DFT results

Cs$_{2}$F$_{6}$FeK (No. 123) was studied in r2SCAN+U, where its net moment per formula unit equals 0.00 μB.

Rb2S3 (Cmc21) was studied in GGA-PBEsol, where its net moment equals 0.00 μB/formula unit.

Within r2SCAN+D4, germanium selenide (GeSe) (No. 63) is found to have a magnetic moment per formula unit of 0.00 μB.

half-Heusler BiNiY was studied in r2SCAN+rVV10, where its magnetic moment equals 0.00 μB per formula unit.